{"compound": "CoV", "space_group": "Pm3̄m", "method": "r2SCAN+rVV10", "net magnetic moment [μB per formula unit]": 1.96}
{"compound": "CoNiLi₂O₄", "space_group": "P2/m", "method": "r2SCAN", "remark": "the magnetic order is undecided", "net magnetic moment [μB per formula unit]": 1.00}
{"compound": "Tm₄B₃C₄", "space_group": "P1̄", "method": "r2SCAN", "remark": "4f moments left out", "net magnetic moment [μB per formula unit]": 0.00}
{"compound": "ScCuSrTe₃", "space_group": "Cmcm", "method": "r2SCAN", "net magnetic moment [μB per formula unit]": 0.00}
{"compound": "molybdenum diphosphide", "space_group": "Pm", "method": "r2SCAN", "net magnetic moment [μB per formula unit]": 0.00}
{"compound": "RuIr3Co2", "space_group": "P-1", "method": "PBEsol+SOC", "remark": "not the ground state", "net magnetic moment [μB per formula unit]": 2.18}
{"compound": "lithium aluminum tetrafluoride", "space_group": "I4̄m2", "method": "r2SCAN", "net magnetic moment [μB per formula unit]": 0.00}
{"compound": "Ag₂TlBS₃", "space_group": "Pmmn", "method": "r2SCAN", "net magnetic moment [μB per formula unit]": 0.00}
{"compound": "double perovskite OsInCa₂O₆", "method": "r2SCAN", "net magnetic moment [μB per formula unit]": 0.00}
{"compound": "sodium hexafluoroniobate(V)", "space_group": "R3̄", "method": "r2SCAN", "net magnetic moment [μB per formula unit]": 0.00}
{"compound": "scandium monoselenide", "space_group": "P6₃/mmc", "method": "r2SCAN", "net magnetic moment [μB per formula unit]": 0.00}
{"compound": "Fe₂K₂F₁₃", "space_group": "P1̄", "method": "r2SCAN", "net magnetic moment [μB per formula unit]": 0.00}
{"compound": "FeZnOCl₃", "space_group": "P2₁", "method": "r2SCAN+U+rVV10", "net magnetic moment [μB per formula unit]": 0.00}
{"compound": "AlCu₄Zr₅", "space_group": "P4/mmm", "method": "r2SCAN", "net magnetic moment [μB per formula unit]": 2.27}
{"compound": "Mo₂InN₃", "space_group": "Cmcm", "method": "r2SCAN", "remark": "the magnetic order is undecided", "net magnetic moment [μB per formula unit]": 0.00}
{"compound": "AuMn₂Ge", "space_group": "P4/mmm", "method": "PBEsol", "remark": "other calculations of this phase find no net moment", "net magnetic moment [μB per formula unit]": 5.26}